Formula  Space group  Theory  Absorption of a small sphere in water (400 to 700 nm) [μm²/μm³]  Absorption of a small sphere in water (700 to 1350 nm) [μm²/μm³]
InTeS2  #166  r2SCAN+rVV10  20  11
CaCuZn2  R3m  r²SCAN  41  4.2
Zr5Ni  #123  r²SCAN  16  4.0
Ba2AgAu3Sb4  #115  r2SCAN+rVV10  15  8.8